{"compound": "MgCu₂Zn₃", "space_group": "P6/mmm", "method": "r²SCAN", "unit-cell volume (6 atoms) [Å³]": 88.40}
{"compound": "Mo2S2SeTe", "space_group": "Cm", "method": "r2SCAN+D3(BJ)", "cell volume [Å³]": 242.1, "number of formula units Z": 2}
{"compound": "Zn₅Se₄Te", "space_group": "I-4m2", "method": "Stillinger-Weber (force field)", "cell volume [Å³]": 479.7, "number of formula units Z": 2}
{"compound": "VMoN2", "space_group": "P-6m2", "method": "optB88-vdW", "unit cell volume (Z = 1) [Å³]": 37.78}
{"compound": "Cs₂P₄O₁₁", "space_group": "Fmm2", "method": "HSEsol", "volume of the conventional unit cell (Z = 4) [Å³]": 1557, "volume per atom [Å³]": 22.90}
{"compound": "MgInSnSb", "space_group": "P4mm", "method": "PBEsol", "unit cell volume [Å³]": 100.1, "number of formula units Z": 1}
{"compound": "B2 NiAl", "space_group": "Pm-3m", "method": "PBEsol", "volume of the conventional unit cell [Å³]": 23.46, "number of atoms in the cell": 2}
{"compound": "Na₃Li₂Ir₃N₃", "space_group": "P-62m", "method": "r²SCAN", "unit cell volume [Å³]": 175.9, "number of atoms in the cell": 11}
{"compound": "K₃VO₄", "space_group": "I-42m", "method": "r2SCAN+rVV10", "conventional cell volume (16 atoms) [Å³]": 289.8, "volume per atom [Å³]": 18.11}
{"compound": "Hf2RuPd", "space_group": "Fm-3m", "method": "r2SCAN+SOC", "volume of the conventional unit cell [Å³]": 279.1, "number of atoms in the cell": 16, "volume per atom [Å³]": 17.45}
{"compound": "ZnO", "space_group": "F-43m", "method": "LDA", "volume of the unit cell (Z = 4) [Å³]": 91.38, "volume per atom [Å³]": 11.42}
{"compound": "Ca₇Y₅Os₄O₂₄", "space_group": "P1", "method": "r²SCAN", "unit cell volume [Å³]": 512.4, "number of atoms in the cell": 40}
{"compound": "Cu₂SnBi", "space_group": "P-3m1", "method": "r²SCAN", "unit-cell volume [Å³]": 160.1, "number of formula units Z": 2, "volume per atom [Å³]": 20.02}
{"compound": "MnNbO4", "space_group": "Cmmm", "method": "PBEsol", "remark": "not the ground state", "unit cell volume (Z = 2) [Å³]": 133.2}
{"compound": "TlBiO2", "space_group": "C2/c", "method": "HSE06+D3", "unit cell volume (16 atoms) [Å³]": 318.2}
{"compound": "Ti₅Ga₂C₃", "space_group": "R-3m", "method": "MACE-MPA-0 (machine-learned potential)", "unit-cell volume (hexagonal axes, 30 atoms) [Å³]": 389.6}